Calculated properties

DFT (r2SCAN) gives intermetallic NbAu4 (space group #69) a unit cell volume (20 atoms) of 350.3 Å³. PET-OMAD-S (machine-learned potential) gives GaScIn2N4 (gallium scandium indium nitride) (space group #8) a unit cell volume of 183.7 Å³ and a number of formula units Z of 2. DFT (r2SCAN) predicts that BaPt2Ge2 (barium platinum germanide) (space group #15) has a unit cell volume (20 atoms) of 465.4 Å³. r2SCAN+rVV10 gives C18H14N2O (space group #15) a unit cell volume (Z = 4) of 1317 Å³. DFT (PBEsol) gives In2SbSe (space group #12) a unit cell volume of 206.8 Å³ and a number of formula units Z of 2. GAM predicts that Cs2MgSnS4 (space group I-42m) has a unit cell volume of 511.0 Å³ and a number of formula units Z of 2. DFT (LDA) gives aluminum orthoniobate (space group #15) a unit cell volume (Z = 4) of 220.2 Å³ and a volume per atom of 9.177 Å³. DFT (r2SCAN) gives α-EuB3O6 a unit cell volume (Z = 4) of 401.2 Å³.